| Formula | Symmetry | Theory | Result |
|---|---|---|---|
| double perovskite LiBa$_2$OsO$_6$ | - | DFT (r2SCAN) | conventional cell volume 531.2 Å³; number of formula units Z 4; volume per atom 13.28 Å³ |
| rhombohedral Ag$_2$SeTe | R$\bar{3}$m | DFT (PBEsol) | volume of the conventional unit cell (hexagonal axes, 12 atoms) 258.8 Å³ |
| hexagonal ZrCu$_2$Zn$_3$ | P6/mmm | DFT (r2SCAN) | unit cell volume (6 atoms) 87.00 Å³ |
| trigonal W$_2$MoO$_6$ | P$\bar{3}$1m | vdW-DF2 | unit cell volume 105.5 Å³; number of atoms in the cell 9; volume per atom 11.72 Å³ |